First-principles data

According to DFT-r2SCAN, Co3V3O8 (R-3m) has a formation energy of -2.04 eV/atom.